CoF6Tl [R-3, No. 148], germanium incorporated on the thallium sublattice (Ge_Tl), 1 in 4 by PBEsol+DMFT => largest lasting moment of a d shell in the paramagnet 3.838 μB, largest instantaneous moment of a d shell 3.858 μB
CdNiO2 [R-3m, No. 166], start: HSE06 by spin-polarised G₀W₀@HSE06 (with r²SCAN+U's spin-orbit coupling added) => band gap by G0W0 from HSE06 with spin-orbit coupling 2.23 eV, splitting of the conduction edge between the spins by G0W0 from HSE06 with spin-orbit coupling 0.00 eV, margin from the conduction edge up to the lowest empty d level by G0W0 from HSE06 with spin-orbit coupling 2.26 eV
CdPt6Sn [P4/mmm, No. 123] by r2SCAN => reflectance (450 nm) 58 %, reflectance (550 nm) 67 %, reflectance (633 nm) 68 %, reflectance (650 nm) 67 %
BiInPt2 [P-6m2, No. 187] by r2SCAN => field gradient Vzz (In) 8.13 ×10²¹ V/m², field gradient's asymmetry (In) 0.00, quadrupole coupling size (In) 152 MHz, highest NQR line (In) 25.3 MHz, field gradient Vzz (Bi) 9.32 ×10²¹ V/m², field gradient's asymmetry (Bi) 0.00
dicalcium cuprate [Immm, No. 71], phosphorus incorporated on the copper sublattice (P_Cu), 1 in 5 by PBEsol+DMFT => largest lasting moment of a d shell in the paramagnet 0.720 μB, largest instantaneous moment of a d shell 0.909 μB
Mo3TiV6 [P21/m, No. 11] by r2SCAN => states at the Fermi level 1.03 per eV per atom
Co2MnMoNi4 [P4/mmm, No. 123], 1 + 1 superlattice by PET-OMat-S (machine-learned potential) => elastic constant C44 135.8 GPa, Poisson's ratio (Hill average) 0.272, longitudinal speed of sound in a polycrystal 5.981 km/s, transverse speed of sound in a polycrystal 3.349 km/s, elastic Debye temperature 491.8 K
CuGeTiZn [Pmmm, No. 47] by PBEsol => bulk modulus 135 GPa
TeO2 [P21/c] by r²SCAN+D4 => density 5.59 g/cm³, energy above competing phases 21 meV/atom [observed: TeO2 (α (paratellurite), P41212): density 6 g/cm³ (single crystal)]
MgNi4O8 [R-3m, No. 166] by HSE06 => theoretical band gap 1.9 eV
GaPPd5 [P4/mmm, No. 123] by r²SCAN + spin-orbit coupling (remark: The undoped crystal's own electrons and holes change the coefficient by 10 μV/K or more up to 10²⁰ per cm³ at 300 K, up to 10²¹ at 600 K and up to 10²¹ at 900 K, and the second set's often at heavier doping and lower temperature too. Those values, of which some even have their sign reversed, hang on the overlap, and on giving electrons and holes the same relaxation time. r2SCAN can close a real gap) => undoped Seebeck coefficient (a, 300 K) -3 μV/K, undoped Seebeck coefficient (a, 600 K) -6 μV/K, undoped Seebeck coefficient (a, 900 K) -8 μV/K, undoped Seebeck coefficient (c, 300 K) -1 μV/K, undoped Seebeck coefficient (c, 600 K) -2 μV/K, undoped Seebeck coefficient (c, 900 K) -1 μV/K
4H-plumbous iodide [P63mc, No. 186] by r2SCAN (remark: signs depend on the cell's orientation) => second-harmonic coefficient (d33) -2.33 pm/V, second-harmonic coefficient (d31) -1.27 pm/V